First-principles data

compound; symmetry; system; functional; remark; result
Na₃Si₁₇; Fd3̄m; -; revTPSS; -; average volume per atom 19.8 Å3/atom
FeSi₄As₄; P1; -; r²SCAN; -; "elastic constant C45 9.4 GPa; elastic constant C46 -6.6 GPa; elastic constant C56 0.8 GPa"
Li2BeSiTe4; I-4; at 2 GPa; GGA-PBEsol; -; average volume per atom 25.4 Å3/atom
LaCuIn; P6̄2m; -; r²SCAN; without LO-TO splitting; top zone-centre optical mode 164 cm⁻¹
PdCuAg₂; Pmma; -; r²SCAN; -; "⟨q_Bader⟩(Pd) -0.26 e; ⟨q_Bader⟩(Cu) 0.21 e; ⟨q_Bader⟩(Ag) 0.03 e"
BaTe(100) [Fm3̄m] grown on La₂SiO₅(101̄) [P2₁/c]; -; -; r2SCAN+rVV10 with HSE06 band edges; -; "VBO (BaTe relative to La₂SiO₅) 2.66 eV; CBO (BaTe relative to La₂SiO₅) -1.54 eV"
La₂Rh₄GaGe₃; P4̄m2; -; r²SCAN; -; "plasma energy 3.69 eV; v_F,rms 3.88 ×10⁵ m/s; resistivity–mean free path product (ρλ) 15.2 ×10⁻¹⁶ Ω m²; smallest intraband plasma frequency 2.05 eV; ω_p,max 4.29 eV; resistivity–mean free path product along the best axis 11.5 ×10⁻¹⁶ Ω m²"
Sc₂AgZn; Pmma; -; OFR2; doubtful: it includes the strain energy of another functional's geometry; ΔE_f -0.33 eV/atom